Computed values

| Formula | Symmetry | Method | Result |
|---|---|---|---|
| TiSiO₄ | F-43m, cubic | optB88-vdW | unit cell volume (24 atoms) 504.4 Å³; volume per atom 21.02 Å³ |
| Mn₂O₅As | C2/c, monoclinic | r2SCAN+U | unit cell volume (Z = 4) 396.8 Å³; volume per atom 12.40 Å³ |
| ScBiSe | I4/mmm | HSE12s | unit cell volume (Z = 4) 296.8 Å³ |
| UNa₂O₄ | Cmmm, orthorhombic | r2SCAN meta-GGA | unit cell volume 226.1 Å³; number of formula units Z 2 |
| Si₄Ge₃Sn | Pm, monoclinic | PET-OMAD-S (machine-learned potential) | unit cell volume 180.1 Å³; number of formula units Z 1 |
| Ni₂IrNb₃ | P4/mmm, tetragonal | MS0 | unit cell volume (6 atoms) 86.94 Å³ |
| TaSc₃C₃ | P2₁/m, monoclinic | r2SCAN+rVV10 | unit cell volume 193.8 Å³; number of formula units Z 2 |
| hexagonal WO3 | P6/mmm | DFT-LDA | unit cell volume 177.7 Å³; number of atoms in the cell 12; volume per atom 14.81 Å³ |
| Nb₂ScLaO₈ | I-4, tetragonal | DFT (PBE) | unit cell volume 306.8 Å³; number of atoms in the cell 24 |
| MoNb₁₁ | Immm, orthorhombic | HSE12s | unit cell volume (Z = 2) 422.6 Å³ |
| PbCdS2 | R-3m | DFT (PBEsol) | unit cell volume (hexagonal axes, 12 atoms) 270.8 Å³ |
| InHfPd₂ | Fm-3m, cubic | HSE06+D3 | unit cell volume (Z = 4) 268.6 Å³; volume per atom 16.79 Å³ |